Simulation summary

- CdSi12O24 (space group No. 6): DFT (r2SCAN) conventional cell volume (Z = 1) 593.1 Å³
- KNaLiVSe4 (space group No. 82): WC conventional cell volume 431.1 Å³, number of atoms in the cell 16, volume per atom 26.95 Å³
- ThAsBr (space group No. 62): DFT (r2SCAN) conventional cell volume (Z = 4) 360.2 Å³
- Ti4Cu3Hg (space group No. 139): MACE-MPA-0 (machine-learned potential) conventional cell volume 249.1 Å³, number of atoms in the cell 16